First-principles data

formula & symmetry & system & theory & result \\
\hline
ordered In0.5Al0.5N & No. 26 & - & DFT-r2SCAN & rms displacement along one axis at 298 K (In) 0.064 Å; rms displacement along one axis at 298 K (Al) 0.061 Å; rms displacement along one axis at 298 K (N) 0.066 Å \\
CsRbHOCl & No. 1 & +1.5% equibiaxial strain in (001), other strain components zero & HISS & lowest optical phonon at the zone centre (negative if imaginary) 35.19 cm⁻¹ \\
GeSiO4 & C2221 & +1.5% biaxial strain in the (010) plane, other dimensions held & DFT-PBEsol & static dielectric constant 5 \\
ScAgSe2 & No. 156 & at the lattice parameters of ScAgS2 & B3PW91 & calculated smallest direct gap 2.663 eV \\
Sc6Co5Zn & No. 71 & - & DFT-r2SCAN & plasma frequency 4.07 eV; rms Fermi velocity 4.70 ×10⁵ m/s; resistivity times mean free path 15.4 ×10⁻¹⁶ Ω m²; lowest plasma frequency 3.81 eV; highest plasma frequency 4.26 eV; resistivity times mean free path along best axis 13.4 ×10⁻¹⁶ Ω m² \\
KScF4 & No. 12 & free carriers (electrons) & HSE06 with spin–orbit coupling & Seebeck coefficient at 900 K (doping 1e+18 per cm³) -731 μV/K; Seebeck coefficient at 900 K (doping 1e+19 per cm³) -532 μV/K; Seebeck coefficient at 900 K (doping 1e+20 per cm³) -334 μV/K; Seebeck coefficient at 900 K (doping 1e+21 per cm³) -138 μV/K \\
YAgAu2 & No. 59 & - & DFT-r2SCAN & calculated band gap 0.0 eV \\
Sb4S5Cl2 & Pnma & - & r2SCAN+rVV10 & formation energy -0.5 eV/atom \\
Ta3C2 & No. 166 & - & DFT-r2SCAN & nearest neighbours (Ta–C) 2.18 Å \\
Ta4VFe3 & No. 47 & - & DFT-r2SCAN & bulk modulus 208 GPa \\
VMn2B4 & No. 71 & - & r2SCAN+DMFT at 600 K with a fixed double counting & magnetic ions' share of the states at the poorer edge of the gap by DMFT, taken as 0 if there is no gap or a wide band sets it 0.00 % \\
TmNi2P2 & I4/mmm & - & DFT-r2SCAN & elastic constant (C11) 289 GPa; elastic constant (C12) 74.6 GPa; elastic constant (C13) 119 GPa; elastic constant (C33) 280 GPa; elastic constant (C44) 115 GPa; elastic constant (C66) 62.5 GPa \\